Within r2SCAN, of the electrons alone, copper titanium selenide (Cu<sub>4</sub>TiSe<sub>4</sub>) (P-43m) is found to have a refractive index of 3.100 and a birefringence of 0.000. lanthanum copper oxytelluride (P4/nmm) was studied in r2SCAN, of the electrons alone, at long wavelengths, where its refractive index equals 2.830 and its birefringence equals 0.209. weberite-type La3TaO7 (Cmcm) was studied in r2SCAN, of the electrons alone, at long wavelengths, where its refractive index equals 2.116 and its birefringence equals 0.024. Within r2SCAN, of the electrons alone, at long wavelengths, CaZn(SCN)4 (C2) is found to have a refractive index of 1.787 and a birefringence of 0.345. Within r2SCAN, of the electrons alone, at long wavelengths, post-aragonite strontium carbonate (Pmmn) is found to have a refractive index of 1.716 and a birefringence of 0.178. Measurements on SrCO3 (Pnma) find a refractive index of 1.61 (at 589 nm). Measurements on SrCO3 (strontianite, Pnma) find a size of the birefringence of 0.148 (at 589 nm, gamma minus alpha). Within r2SCAN, of the electrons alone, at long wavelengths, bismuth zirconium fluoride (BiZr<sub>3</sub>F<sub>15</sub>) (R3m) is found to have a refractive index of 1.623 and a birefringence of 0.001. zinc-blende beryllium telluride was studied in r2SCAN, of the electrons alone, where its refractive index equals 2.623 and its birefringence equals 0.000. Experiment gives it a refractive index of 2.65 (at 589 nm). KB5C (Pm) was studied in r2SCAN, of the electrons alone, at long wavelengths, where its refractive index equals 2.397 and its birefringence equals 0.039. thallium silver zirconium telluride (TlAgZrTe<sub>3</sub>) (Cmc2<sub>1</sub>) was studied in r2SCAN, of the electrons alone, at long wavelengths, where its refractive index equals 3.726 and its birefringence equals 0.717. Within r2SCAN, of the electrons alone, at long wavelengths, Cs<sub>2</sub>Na<sub>3</sub>(CN<sub>2</sub>)<sub>2</sub>(N<sub>3</sub>) (Cm) is found to have a refractive index of 1.641 and a birefringence of 0.095. hafnium molybdate (P-3m1) was studied in r2SCAN, of the electrons alone, at long wavelengths, where its refractive index equals 1.878 and its birefringence equals 0.119. FrTaB<sub>2</sub>O<sub>6</sub> (Pmn2<sub>1</sub>) was studied in r2SCAN, of the electrons alone, at long wavelengths, where its refractive index equals 1.816 and its birefringence equals 0.020.